Calculated properties

With r2SCAN, we obtain for the monoclinic Y$_{5}$S$_{7}$ (101) surface in C2/m (outermost layer S, subsurface S, S and Y) a surface energy of 0.71 J/m². With r2SCAN, we obtain for the monoclinic Cu$_{3}$O$_{4}$ (100) surface in C2/m a surface energy of 0.25 J/m². Calculations on the monoclinic Ca$_{2}$NiSi$_{2}$ (20$\bar{1}$) surface in C2/m (no spin) with r2SCAN yield a surface energy of 0.59 J/m². With r2SCAN+rVV10, we obtain for the (001) surface of BaAg in Pnma a surface energy of 0.57 J/m². With PBEsol, we obtain for the tetragonal CuIn (100) surface in I4/m (9.4 Å film) a surface energy of 0.94 J/m². With r2SCAN+rVV10, we obtain for the hexagonal ordered W$_{0.75}$Mo$_{0.25}$Se$_{2}$ (10$\bar{1}$6) surface in P$\bar{6}$m2 (remark: may be polar) a surface energy of 1.20 J/m². Calculations on the rhombohedral PtAl$_{4}$Si (10$\bar{1}$0) surface in R$\bar{3}$m (3.7 Å film) with HSE06 (remark: doubtful: it includes the strain energy of another functional's geometry) yield a surface energy of 1.38 J/m². With vdW-DF2, we obtain for the (001) surface of MgMnF4 in C2/c (3.6 Å film) (remark: doubtful: it includes the strain energy of another functional's geometry) a surface energy of 0.55 J/m². Calculations on the cubic perovskite BaTiO$_{3}$ (100) surface with r2SCAN yield a surface energy of 1.14 J/m². With r2SCAN, we obtain for the orthorhombic Ta$_{4}$TiC$_{5}$ (010) surface in Immm (8.8 Å film) a surface energy of 1.65 J/m². Calculations on the (001) surface of brezinaite (Cr$_{3}$S$_{4}$) in C2/m (outermost layer half a layer of Cr, subsurface S) with r2SCAN yield a surface energy of 1.47 J/m². Calculations on the (010) surface of Sn2MoO6 in Cmmm with r2SCAN yield a surface energy of 1.05 J/m². Calculations on the tetragonal Sr$_{2}$Cu$_{2}$CoO$_{2}$Se$_{2}$ (100) surface in I4/mmm (5.8 Å film) with PBEsol yield a surface energy of 0.89 J/m². With r2SCAN, we obtain for the hexagonal CoNiP (10$\bar{1}$0) surface in P$\bar{6}$2m (no spin) a surface energy of 2.10 J/m². With r2SCAN+rVV10, we obtain for the monoclinic TlAlI$_{4}$ (010) surface in P2$_{1}$/c (outermost layer I (out of AlI$_{2}$), subsurface I, AlI (out of AlI$_{2}$) and I) a surface energy of 0.12 J/m². Calculations on the orthorhombic CaAl$_{2}$S$_{4}$ (010) surface in Pnma with r2SCAN yield a surface energy of 0.61 J/m². Calculations on the monoclinic CsNS$_{2}$O$_{4}$F$_{2}$ (001) surface in P2$_{1}$/c (outermost layer F, subsurface O) with r2SCAN yield a surface energy of 0.09 J/m². With r2SCAN, we obtain for the orthorhombic Cd$_{2}$SnSiN$_{4}$ (110) surface in Pmn2$_{1}$ a surface energy of 1.43 J/m². Calculations on the tetragonal Ti$_{2}$Pd$_{9}$Tl (001) surface in P4/mmm with r2SCAN yield a surface energy of 1.23 J/m². With r2SCAN+U, we obtain for the (0001) surface of CoSnF6 in R-3 (ending in half a plane of Co over 3 F) a surface energy of 0.68 J/m². With r2SCAN, we obtain for the orthorhombic MnGeO$_{4}$ (110) surface in Pmmm a surface energy of 1.32 J/m². Calculations on the hexagonal La$_{3}$MgSb$_{5}$ (10$\bar{1}$0) surface in P6$_{3}$/mcm with r2SCAN yield a surface energy of 0.54 J/m². With r2SCAN, we obtain for the tetragonal CuHg$_{2}$Ga (110) surface in I4/mcm a surface energy of 0.52 J/m². With r2SCAN+rVV10, we obtain for the monoclinic Pb$_{2}$BiAsTe$_{2}$ (110) surface in C2/c a surface energy of 0.45 J/m². With r2SCAN, we obtain for the (001) surface of CaLaSn in I4/mmm (ending in La over Sn) a surface energy of 0.64 J/m². With r2SCAN, we obtain for the cubic TlNi$_{2}$O$_{4}$ (100) surface in Fd$\bar{3}$m a surface energy of 0.78 J/m². Calculations on the orthorhombic V$_{4}$Pd (010) surface in Fmmm (4.2 Å film) with HSE06 (remark: doubtful: it includes the strain energy of another functional's geometry) yield a surface energy of 2.31 J/m². Calculations on the tetragonal CuN$_{3}$ (112) surface in I4$_{1}$/amd with r2SCAN+rVV10 (remark: perhaps lowered by a distortion) yield a surface energy of 0.30 J/m². With r2SCAN, we obtain for the monoclinic V$_{10}$Mn (001) surface in C2/m (14.6 Å film) a surface energy of 2.93 J/m². With PBEsol, we obtain for the (111) surface of Li2MgGa in F-43m a surface energy of 0.77 J/m². With r2SCAN+rVV10, we obtain for the (511) surface of orthorhombic Ag$_{2}$Bi$_{4}$O$_{6}$(CO$_{3}$) in Fmm2 (remark: may be polar) a surface energy of 0.83 J/m². Calculations on the Cs$_{2}$NaErF$_{6}$ double perovskite (110) surface with r2SCAN yield a surface energy of 0.40 J/m².